Calculated properties

Within r2SCAN+U, CsNiPdF5 (Imma) is found to have an average volume per atom of 16.1 Å³ per atom.

Within r²SCAN, Y3Cu2Zn7 (R-3m) is found to have a compression modulus of 87 GPa.

BaSr7Mn3Ti5O24 (Cm) was studied in r2SCAN+U, where its average electron effective mass equals 0.50 m₀.

Within HSE, a (001) film of Ir2Rh (about 11 Å thick, with Au for the outermost Rh) is found to have a density of states within about 0.2 eV of the Fermi energy of 0.881 states/eV per atom.

Within r²SCAN, CuAu-ordered Ga<sub>0.5</sub>Al<sub>0.5</sub>N (remark: doubtful: two programs disagree under PBEsol) is found to have a c-axis lattice thermal conductivity at room temperature of 122.3 W m-1 K-1.

LaC<sub>2</sub>BrO<sub>6</sub> (No. 15) was studied in r2SCAN+SOC, where its r2SCAN band gap with spin-orbit coupling equals 3.75 eV.

Sr2Pd3Au (R-3m) was studied in r²SCAN, where its width of the photon-energy range with hyperbolic dispersion equals 0.00 eV and its mean imaginary part of the interband dielectric function from 800 to 2500 nm equals 26.

Y<sub>3</sub>Al<sub>2</sub> (No. 136) was studied in r²SCAN (remark: without LO-TO splitting), where its ω<sub>max</sub>(Γ) equals 299 cm^-1.

Within r²SCAN, SrYMgIn (No. 216) is found to have an average net Bader charge per Sr atom of 1.20 e, an average net Bader charge per Y atom of 1.23 e, an average net Bader charge per Mg atom of -0.36 e and an average net Bader charge per In atom of -2.08 e.

Electrons in Ho3AlC (Pm-3m) was studied in r2SCAN+SOC (remark: The undoped crystal's own electrons and holes change the coefficient by 10 μV/K or more up to 10²⁰ per cm³ at 300 K, up to 10²⁰ at 600 K and up to 10²¹ at 900 K, and the second set's often at heavier doping and lower temperature too. Those values hang on the overlap, and on giving electrons and holes the same relaxation time. r2SCAN can close a real gap. In the DFT code and without spin-orbit coupling, HSE06 gives these bands no gap), where its Seebeck coefficient at 900 K and a carrier concentration of 1e+18 cm⁻³ equals -24 μV/K, its Seebeck coefficient at 900 K and a carrier concentration of 1e+19 cm⁻³ equals -26 μV/K, its Seebeck coefficient at 900 K and a carrier concentration of 1e+20 cm⁻³ equals -38 μV/K and its Seebeck coefficient at 900 K and a carrier concentration of 1e+21 cm⁻³ equals -82 μV/K.

Within r²SCAN, alpha-gallium orthoarsenate is found to have an average linear CTE at 100 K of 4.2 ppm/K, an average linear CTE at 200 K of 7.3 ppm/K, an average linear CTE at room temperature of 9.0 ppm/K, an average linear CTE at 400 K of 9.9 ppm/K, an average linear CTE at 500 K of 10.4 ppm/K and an average linear CTE at 700 K of 10.9 ppm/K.

The Pb<sub>Bi</sub> defect in KBi<sub>2</sub>CuS<sub>4</sub> (No. 36) (4a site, fractional coordinates 0, 0.35, 0.21, growth limit where the defect forms most readily) was studied in r2SCAN with HSE06 band edges (remark: further charges may be stable), where its formation energy for E<sub>F</sub> in the middle of the band gap equals 0.28 eV.